Task: estimate the r²SCAN result for CGaLa₃ (C2/m).
Answer: magnetization M 0.10 μB/atom

Task: estimate the r²SCAN+rVV10 result for MgTe (magnesium telluride) (R3m).
Answer: magnetization M 0.00 μB/atom